Calculated properties

Task: estimate the PBEsol result for RuPt (P4/mmm, no. 123).
Answer: volume of the unit cell 28.25 Å³ and number of formula units Z 1

Q: What does r2SCAN give for Sc5IrPt4 (P4/mmm, no. 123)?
A: The unit cell volume (10 atoms) is 174.7 Å³ and the volume per atom is 17.47 Å³.

Task: estimate the r²SCAN+U+rVV10 result for RbMnIBr2 (P21/m).
Answer: cell volume V 355.2 Å³, number of formula units Z 2 and volume per atom 35.52 Å³

Q: What does rev-vdW-DF2 give for CsRbSbTlCl6 (F-43m, no. 216)?
A: The cell volume V is 1444 Å³ and the number of formula units Z is 4.

Q: What does LDA give for ordered Sn0.5Ge0.5Te (R3m, no. 160)?
A: The unit-cell volume (hexagonal axes, 12 atoms) is 355.4 Å³.

Q: What does r2SCAN give for YNiSb (P63/mmc)?
A: The unit-cell volume is 126.4 Å³ and the number of formula units Z is 2.

Q: What does LDA give for LiZrRuAs (F-43m)?
A: The conventional cell volume (Z = 4) is 228.6 Å³.

Q: What does PET-OMAD-S (machine-learned potential) give for Ru (Im-3m)?
A: The unit cell volume is 27.44 Å³ and the number of atoms in the cell is 2.